With r²SCAN, we obtain for Ce3ThN4Te2 [P4mm] a cell volume (10 atoms) of 209.0 Å³.

Calculations on the scandium aluminum gallium oxide Sc2AlGaO6 [R3] with PET-OMat-S (machine-learned potential) yield a unit cell volume (hexagonal axes) of 319.5 Å³ and a number of formula units Z of 3.